DFT results

Crystal, Symmetry, Method, Remark, Net magnetic moment [μB per formula unit]
TiMn2In, P4/mmm, DFT (PBEsol), doubtful; another spin order may be lower, 3.07
O2PdSr, "P4/mmm, tetragonal", DFT (r2SCAN), -, 0.00
CuF6In2Mn, "Fm-3m, cubic", rev-vdW-DF2, another spin order may be lower, 4.0
MnIrPt14, Amm2, DFT (r2SCAN), -, 0.00